{"compound": "B2AsSb", "space_group": "P-4m2, tetragonal", "method": "PBEsol", "entropy at 298.15 K [J/(mol K)]": 74.24}
{"compound": "TlSiP", "space_group": "R3m, rhombohedral", "method": "PBEsol", "entropy at 298.15 K [J/(mol K)]": 96.03}
{"compound": "L10 VPt", "method": "PET-OMAD-S (machine-learned potential)", "entropy at 298.15 K [J/(mol K)]": 62.40}
{"compound": "HgMgS2", "space_group": "P3m1, trigonal", "method": "PET-OMAD-S (machine-learned potential)", "entropy at 298.15 K [J/(mol K)]": 142.48}
{"compound": "Ca2AsI", "space_group": "R-3m, rhombohedral", "method": "LDA", "entropy at 298.15 K [J/(mol K)]": 154.00}
{"compound": "CaPbSSe", "space_group": "R3m", "method": "PET-OMAD-S (machine-learned potential)", "entropy at 298.15 K [J/(mol K)]": 160.88}
{"compound": "delta′-NbN", "space_group": "P63/mmc", "method": "PET-OMAD-S (machine-learned potential)", "entropy at 298.15 K [J/(mol K)]": 32.44, "expt.": "NbN (phase not stated): standard entropy 34.5 J/(mol K) (298 K)"}
{"compound": "CaZrP2", "space_group": "R-3m, rhombohedral", "method": "r2SCAN", "entropy at 298.15 K [J/(mol K)]": 105.80}
{"compound": "CaGaN", "space_group": "P4/nmm", "method": "PET-OMAD-S (machine-learned potential)", "entropy at 298.15 K [J/(mol K)]": 80.49}
{"compound": "CaAuAs", "space_group": "P63mc, hexagonal", "method": "PBEsol", "entropy at 298.15 K [J/(mol K)]": 124.62}
{"compound": "Al3PAsSb", "space_group": "P3m1, trigonal", "method": "PET-OMAD-S (machine-learned potential)", "entropy at 298.15 K [J/(mol K)]": 168.78}
{"compound": "CdAlSbS", "space_group": "R3m, rhombohedral", "method": "PET-OMAD-S (machine-learned potential)", "entropy at 298.15 K [J/(mol K)]": 139.64}